Computed values

[r2SCAN+rVV10] monoclinic AuSbF2 (space group C2/m, #12): unit cell volume (16 atoms) = 296.5 Å³, volume per atom = 18.53 Å³
[r2SCAN] GaB2As3 (space group P3m1): unit cell volume = 198.0 Å³, number of atoms in the cell = 12
[r2SCAN] monoclinic BiBO3 (space group P21/c, #14): unit cell volume = 262.6 Å³, number of formula units Z = 4
[r2SCAN+SOC] tetragonal tungsten molybdenum silicide (W2MoSi2) (space group P4/mbm, #127): unit cell volume (10 atoms) = 142.7 Å³
[r2SCAN] rhombohedral SnGe6Pb (space group R3m, #160): unit cell volume (hexagonal axes) = 635.1 Å³, number of atoms in the cell = 24
[PET-OMAD-S (machine-learned potential)] rhombohedral titanium indium nitride (Ti2InN) (space group R3m, #160): unit cell volume (hexagonal axes) = 168.3 Å³, number of atoms in the cell = 12
[SevenNet-0 (machine-learned potential)] Co3Ni (space group Pmmn): unit cell volume = 86.43 Å³, number of atoms in the cell = 8, volume per atom = 10.80 Å³
[r2SCAN+rVV10] monoclinic gallium phosphide (Ga3P4) (space group Cm, #8): unit cell volume = 2775 Å³, number of atoms in the cell = 140, volume per atom = 19.82 Å³